Simulation summary

[r2SCAN] FeNiB2 in Pmn2_1, no. 31: cell volume (8 atoms) = 63.44 Å³
[r2SCAN] CaPd3Be2 in P6/mmm, no. 191: conventional cell volume = 90.00 Å³, number of atoms in the cell = 6, volume per atom = 15.00 Å³
[WC] MoSi2-type FeAl2: cell volume V = 75.47 Å³, number of formula units Z = 2
[PET-MAD-S 1.6 (machine-learned potential)] Fr2NiH2F2 in Fmmm, no. 69 (remark: doubtful: it relaxed to a cell whose proportions differ from the given one's by over 8%): cell volume (Z = 4) = 709.5 Å³